First-principles data

Task: estimate the HSE06 result for a N–H defect pair (N_O–H_i) in cubic yttrium(III) oxide.
Answer: complex binding energy ((N_O-H_i)^{4+} from N_O^{3+} + H_i^{1+}, energy cost of separating the pair) -0.64 eV, complex binding energy ((N_O-H_i)^{3+} from N_O^{2+} + H_i^{1+}, energy cost of separating the pair) -0.40 eV, complex binding energy ((N_O-H_i)^{0} from N_O^{1-} + H_i^{1+}, energy cost of separating the pair) 1.85 eV and complex binding energy ((N_O-H_i)^{2-} from N_O^{1-} + H_i^{1-}, energy cost of separating the pair) -0.24 eV

Q: What does r2SCAN give for Ni3Rh2 [I4/mmm]?
A: The average interband ε₂ between 800 and 2500 nm is 53.

Q: What does r2SCAN give for tetragonal Ti6MnFe [I4/mmm]?
A: The bare plasma frequency ωpl is 3.12 eV, the vF,rms is 2.75 ×10⁵ m/s, the ρ0 × λ is 15.2 ×10⁻¹⁶ Ω m², the plasma frequency along the direction where it is lowest is 2.12 eV, the maximum plasma frequency is 3.52 eV and the product of bulk resistivity and mean free path (ρ0λ) along the optimal axis is 11.9 ×10⁻¹⁶ Ω m².

Task: estimate the r2SCAN result for tetragonal Mo4Cr5 [I4/mmm].
Answer: ρλ figure of merit along the worst transport axis 21.2 ×10⁻¹⁶ Ω m²

Task: estimate the r2SCAN result for rhombohedral Ac2SF4 [R-3m].
Answer: mn* parallel to the (001) plane 0.70 m₀ and electron effective mass along c 0.80 m₀

Q: What does r2SCAN+rVV10 give for monoclinic Cr3Nb5Se20 [Pm]?
A: The layer thickness d (between outermost atomic centres) is 7.96 Å, the bulk interlayer spacing is 8.34 Å and the nearest atom-pair distance across the interlayer gap is 3.00 Å.

Q: What does r2SCAN give for tetragonal Ca2MgCu4Ga3 [P-4m2]?
A: The shear modulus G is 23.0 GPa, the modulus of elasticity is 62.2 GPa, the lateral contraction ratio ν is 0.35, the ρ is 5.22 g/cm³, the bulk modulus of elasticity is 71.1 GPa and the universal anisotropy index A^U is 0.22.

Q: What does HSE06 give for a Sn vacancy in tetragonal ordered BeSn0.5Ge0.5P2 [I-4]?
A: The transition level ε(1+/2+) measured from the VBM is 0.06 eV, the transition level ε(1+/2+) measured down from the CBM is 1.57 eV, the transition level ε(0/1+) measured from the VBM is 0.52 eV and the donor ionization energy (0/1+) is 1.11 eV.

Q: What does r2SCAN give for trigonal InGaWO6 [P-31c]?
A: The Hill shear modulus is 77.20 GPa, the isotropic Young's modulus in the Voigt–Reuss–Hill (VRH) scheme is 202.7 GPa, the elastic stiffness c11 is 331.1 GPa, the elastic stiffness c12 is 158.2 GPa and the elastic stiffness c13 is 120.6 GPa.

Task: estimate the r2SCAN + spin-orbit coupling result for triclinic C12H8MnN6O5 [P-1].
Answer: MAE/V 0.0075 MJ/m³ and MCA energy 0.015 meV per magnetic atom

Q: What does WC give for Cd3HgS3Te [R3m] (remark: doubtful: it includes the strain energy of another functional's geometry)?
A: The formation energy from the elements is -0.44 eV atom⁻¹.

Task: estimate the r2SCAN result for CuZr2S4 [Fd-3m].
Answer: reflectivity at 450 nm 29 %, reflectivity at 550 nm 40 %, reflectivity at 633 nm 37 % and reflectivity at 650 nm 38 %

Q: What does r2SCAN give for monoclinic CuZn2F6 [P21/c] (for T = 300 K)?
A: The cubic anharmonicity of the forces at classical thermal amplitudes as a percentage of the harmonic term is 23, the percent of heat-carrying phonon scattering due to four-phonon processes is 10 and the Wigner coherence term as a percentage of total κL is 21.

Q: What does r2SCAN give for monoclinic Na2Li2SnO4 [C2/m]?
A: The calculated minimum vertical band gap is 2.811 eV.

Q: What does r2SCAN give for Ca3Au14Bi [P3m1]?
A: The DOS at EF is 0.26 per eV per atom.

Task: estimate the r2SCAN result for monoclinic La3ONSe2 [C2/m].
Answer: CBM effective mass 0.95 m₀

Q: What does PBEsol give for trigonal ordered Mg0.375Hg0.625S0.75Se0.25 [P3m1]?
A: The minimum optical phonon frequency ω_min at the Γ point (imaginary modes negative) is 14.61 cm^-1.

Task: estimate the r2SCAN result for rhombohedral ZnNi4O8 [R-3m].
Answer: calculated band gap 0.00 eV

Task: estimate the r2SCAN+rVV10 result for I41/amd ScVO4(100) on I4/mmm XeF2(110).
Answer: work of interfacial separation 0.323 J/m2, shortest interatomic distance across the interface 2.30 Å and interface dipole Δ 0.938 eV

Q: What does HSE06 give for L12 Ni3Ga?
A: The calculated band gap is 0.00 eV.
In the lab, it shows a band gap of 0 eV (Cu3Au type, a metal, no gap).

Task: estimate the r2SCAN result for tetragonal Ag4Zn5 [I4/mmm].
Answer: plasma frequency 9.0 eV, ⟨v_F²⟩^(1/2) 1.38 ×10⁶ m/s, spin-summed density of states at the Fermi energy 0.25 per eV per atom, electron-phonon coupling strength 0.40, λtr 0.39 and phonon energy at which the cumulative transport electron-phonon coupling reaches half its total 10 meV

Task: estimate the r2SCAN + spin-orbit coupling result for tetragonal Al2GeS [I-42d].
Answer: Seebeck coefficient at zero doping and 900 K with 1/τ(E) ∝ DOS(E) -808 μV K⁻¹

Q: What does LDA give for chalcopyrite cadmium germanium phosphide?
A: The εs is 15.0.
As measured, CdGeP2 (I-42d) has a static permittivity of 12.02 (chalcopyrite).

Q: What does r2SCAN give for orthorhombic K2SrCdSb2 [Pmc21]?
A: The powder SHG coefficient is 36.0 pm/V, the max. d_SHG (all polarizations parallel) is 76.4 pm/V and the Miller's rule coefficient Δ is 0.081 pm/V.

Task: estimate the r2SCAN result for melanothallite (Cu2OCl2).
Answer: mean force-constant self-term for Cu 176 N/m, mean force-constant self-term for O 206 N/m and mean force-constant self-term for Cl 86 N/m

Q: What does HSE06 give for a N–N defect pair (N_O–N_O) in theta-aluminium oxide?
A: The metastable transition level ε(2-/1-) measured from the VBM is 3.35 eV and the metastable transition level ε(2-/1-) measured down from the CBM is 3.22 eV.

Task: estimate the HSE06 result for tetragonal TiSnO4 [I41/amd] (lattice fixed to that of HfSnO4) (remark: doubtful: two programs disagree under PBEsol; without LO-TO splitting).
Answer: highest Γ-point phonon frequency 841 cm^-1

Q: What does r2SCAN+rVV10 give for triclinic C8H14CdCl2N6O2 [P-1]?
A: The DOS effective mass md* of the conduction band is 4.4 m₀, the 300 K effective density of conduction-band states NC is 2.3e+20 per cm³, the energy separation between the two lowest conduction bands is 0.15 eV, the mh is 16 m₀, the mh* (DOS) is 11 m₀ and the effective density of states for holes at T = 300 K is 8.8e+20 per cm³.

Task: estimate the r2SCAN+rVV10, from the optical spectrum result for tetragonal SnSbTe [P4/nmm].
Answer: free-carrier plasma energy 6.04 eV

Q: What does r2SCAN+U give for rhombohedral Tl3MoF6 [R-3m]?
A: The mn* parallel to the (001) plane is 0.38 m₀ and the electron effective mass along c is 0.57 m₀.

Q: What does PBEsol give for Cs2Au2HfSe3S [P1]?
A: The minimum optical phonon frequency ω_min at the Γ point (imaginary modes negative) is 26.89 cm^-1.

Q: What does r2SCAN give for tetragonal SrCd11 [I41/amd]?
A: The B0 is 55 GPa.